First-principles data

1. CaFe₂Si₂ (I4/mmm, No. 139), +1% uniaxial strain along [100]: PBEsol computed bandgap 0.00 eV